Calculated properties

Ba$_4$O$_{26}$Ti$_{11}$ (P1) / r2SCAN / B$_0$: 128 GPa